DFT results

Task: estimate the r²SCAN+rVV10 result for Tl2CdBr2F2 (I4/mmm).
Answer: principal component of the electric field gradient at the thallium site 5.92 ×10²¹ V/m², EFG asymmetry (Tl) 0.00, principal component of the electric field gradient at the cadmium site -1.75 ×10²¹ V/m², EFG asymmetry (Cd) 0.00, principal component of the electric field gradient at the bromine site 13.6 ×10²¹ V/m² and EFG asymmetry (Br) 0.00

Q: What does r²SCAN give for CaPt8P2 (C2/m)?
A: The principal component of the electric field gradient at the calcium site is -1.74 ×10²¹ V/m², the EFG asymmetry (Ca) is 0.72, the Ca quadrupolar coupling constant CQ (absolute value) is 1.71 MHz, the highest ν_NQR(Ca) is 0.347 MHz, the principal component of the electric field gradient at the phosphorus site is -2.96 ×10²¹ V/m² and the EFG asymmetry (P) is 0.84.

Q: What does r²SCAN+rVV10 give for K2H4TeO6 (C2/c)?
A: The principal component of the electric field gradient at the tellurium site is 10.8 ×10²¹ V/m² and the EFG asymmetry (Te) is 0.74.

Task: estimate the r²SCAN+rVV10 result for Rb2PbMgBr6 (P21/c).
Answer: principal component of the electric field gradient at the rubidium site -1.47 ×10²¹ V/m², EFG asymmetry (Rb) 0.54, Rb quadrupolar coupling constant CQ (absolute value) 4.74 MHz, highest ν_NQR(Rb) 2.48 MHz, principal component of the electric field gradient at the lead site 1.92 ×10²¹ V/m² and EFG asymmetry (Pb) 0.89

Task: estimate the r²SCAN+rVV10 result for ordered Cs0.75Li0.25Br (Pnma).
Answer: principal component of the electric field gradient at the lithium site 0.059 ×10²¹ V/m², EFG asymmetry (Li) 0.90, Li quadrupolar coupling constant CQ (absolute value) 0.057 MHz and highest ν_NQR(Li) 0.032 MHz

Q: What does r²SCAN give for ordered LaZn2Ge0.5Si1.5 (P-4m2)?
A: The principal component of the electric field gradient at the lanthanum site is 3.01 ×10²¹ V/m², the EFG asymmetry (La) is 0.20, the La quadrupolar coupling constant CQ (absolute value) is 15.0 MHz, the highest ν_NQR(La) is 3.20 MHz, the principal component of the electric field gradient at the germanium site is -12.4 ×10²¹ V/m² and the EFG asymmetry (Ge) is 0.00.

Q: What does r²SCAN+rVV10 give for KAgHfCl6 (P-31c)?
A: The principal component of the electric field gradient at the potassium site is -0.047 ×10²¹ V/m², the EFG asymmetry (K) is 0.00, the K quadrupolar coupling constant CQ (absolute value) is 0.069 MHz, the highest ν_NQR(K) is 0.034 MHz, the principal component of the electric field gradient at the silver site is 1.66 ×10²¹ V/m² and the EFG asymmetry (Ag) is 0.00.

Task: estimate the r²SCAN result for La2CeAu2Zn2Si4 (Immm).
Answer: principal component of the electric field gradient at the lanthanum site 3.85 ×10²¹ V/m², La quadrupolar coupling constant CQ (absolute value) 19.2 MHz, highest ν_NQR(La) 4.01 MHz, principal component of the electric field gradient at the zinc site -3.71 ×10²¹ V/m² and EFG asymmetry (Zn) 0.03

Q: What does r²SCAN give for CsAgTc2O8 (C2/m)?
A: The principal component of the electric field gradient at the technetium site is 2.02 ×10²¹ V/m², the EFG asymmetry (Tc) is 0.56, the Tc quadrupolar coupling constant CQ (absolute value) is 6.30 MHz and the highest ν_NQR(Tc) is 1.02 MHz.

Task: estimate the r²SCAN result for Zn2Sn (Imm2).
Answer: principal component of the electric field gradient at the tin site -8.40 ×10²¹ V/m² and EFG asymmetry (Sn) 0.39

Q: What does r²SCAN give for LaRh2Ga (R-3m)?
A: The principal component of the electric field gradient at the gallium site is 8.70 ×10²¹ V/m², the EFG asymmetry (Ga) is 0.00, the Ga quadrupolar coupling constant CQ (absolute value) is 36.0 MHz and the highest ν_NQR(Ga) is 18.0 MHz.

Task: estimate the r²SCAN result for CaRhF6 (P312).
Answer: principal component of the electric field gradient at the calcium site -1.20 ×10²¹ V/m², EFG asymmetry (Ca) 0.00, Ca quadrupolar coupling constant CQ (absolute value) 1.19 MHz, highest ν_NQR(Ca) 0.255 MHz, principal component of the electric field gradient at the rhodium site 24.7 ×10²¹ V/m² and EFG asymmetry (Rh) 0.00

Task: estimate the r²SCAN result for Na2PtC2 (P-3m1).
Answer: principal component of the electric field gradient at the sodium site 1.07 ×10²¹ V/m², EFG asymmetry (Na) 0.00, Na quadrupolar coupling constant CQ (absolute value) 2.68 MHz, highest ν_NQR(Na) 1.34 MHz, principal component of the electric field gradient at the carbon site -4.63 ×10²¹ V/m² and EFG asymmetry (C) 0.00

Task: estimate the r²SCAN result for alpha-ZnP2 (P43212).
Answer: principal component of the electric field gradient at the zinc site -1.90 ×10²¹ V/m², EFG asymmetry (Zn) 0.57, Zn quadrupolar coupling constant CQ (absolute value) 5.60 MHz and highest ν_NQR(Zn) 1.59 MHz

Q: What does r²SCAN+rVV10 give for C13H18N2OS (Cc)?
A: The principal component of the electric field gradient at the oxygen site is 17.4 ×10²¹ V/m², the EFG asymmetry (O) is 0.74, the O quadrupolar coupling constant CQ (absolute value) is 10.8 MHz, the highest ν_NQR(O) is 2.97 MHz, the principal component of the electric field gradient at the sulfur site is 21.4 ×10²¹ V/m² and the EFG asymmetry (S) is 0.60.

Task: estimate the r²SCAN+U result for Ag3CuRh2O6 (C2/m).
Answer: principal component of the electric field gradient at the copper site 9.20 ×10²¹ V/m², EFG asymmetry (Cu) 0.10, Cu quadrupolar coupling constant CQ (absolute value) 48.9 MHz, highest ν_NQR(Cu) 24.5 MHz, principal component of the electric field gradient at the rhodium site -0.49 ×10²¹ V/m² and EFG asymmetry (Rh) 0.76

Q: What does r²SCAN give for K3La2PrO6 (C2/m)?
A: The principal component of the electric field gradient at the lanthanum site is 17.7 ×10²¹ V/m², the EFG asymmetry (La) is 0.00, the La quadrupolar coupling constant CQ (absolute value) is 88.4 MHz and the highest ν_NQR(La) is 18.9 MHz.

Task: estimate the r²SCAN result for Mg3Ag2Sn (P4/mmm).
Answer: principal component of the electric field gradient at the silver site 1.01 ×10²¹ V/m², EFG asymmetry (Ag) 0.00, principal component of the electric field gradient at the tin site -6.62 ×10²¹ V/m² and EFG asymmetry (Sn) 0.00

Task: estimate the r²SCAN result for La3Co2(CN)2N (I4/mmm).
Answer: principal component of the electric field gradient at the cobalt site -2.90 ×10²¹ V/m², EFG asymmetry (Co) 0.00, Co quadrupolar coupling constant CQ (absolute value) 29.5 MHz, highest ν_NQR(Co) 6.32 MHz, principal component of the electric field gradient at the carbon site -1.06 ×10²¹ V/m² and EFG asymmetry (C) 0.00

Q: What does r²SCAN give for Zr2Be2Al (P4/mbm)?
A: The principal component of the electric field gradient at the zirconium site is -9.99 ×10²¹ V/m², the EFG asymmetry (Zr) is 0.38, the Zr quadrupolar coupling constant CQ (absolute value) is 42.5 MHz, the highest ν_NQR(Zr) is 12.4 MHz, the principal component of the electric field gradient at the beryllium site is 0.30 ×10²¹ V/m² and the EFG asymmetry (Be) is 0.89.

Task: estimate the r²SCAN result for La5Al2Ge (I4/mcm).
Answer: principal component of the electric field gradient at the aluminum site -1.23 ×10²¹ V/m², Al quadrupolar coupling constant CQ (absolute value) 4.35 MHz, highest ν_NQR(Al) 1.29 MHz, principal component of the electric field gradient at the germanium site -7.63 ×10²¹ V/m² and EFG asymmetry (Ge) 0.00

Task: estimate the r²SCAN+rVV10 result for stannite Ag2CdSnS4.
Answer: principal component of the electric field gradient at the sulfur site 11.3 ×10²¹ V/m², EFG asymmetry (S) 0.46, S quadrupolar coupling constant CQ (absolute value) 18.9 MHz and highest ν_NQR(S) 9.78 MHz

Q: What does r²SCAN give for CaVOSe2 (C2/m)?
A: The principal component of the electric field gradient at the calcium site is 1.81 ×10²¹ V/m², the EFG asymmetry (Ca) is 0.72, the Ca quadrupolar coupling constant CQ (absolute value) is 1.79 MHz, the highest ν_NQR(Ca) is 0.362 MHz, the principal component of the electric field gradient at the oxygen site is -1.46 ×10²¹ V/m² and the EFG asymmetry (O) is 0.03.

Q: What does r²SCAN+rVV10 give for SrZrBi3 (Pbcm)?
A: The principal component of the electric field gradient at the strontium site is -1.50 ×10²¹ V/m², the EFG asymmetry (Sr) is 0.15, the Sr quadrupolar coupling constant CQ (absolute value) is 11.1 MHz, the highest ν_NQR(Sr) is 1.85 MHz, the principal component of the electric field gradient at the zirconium site is -7.07 ×10²¹ V/m² and the EFG asymmetry (Zr) is 0.24.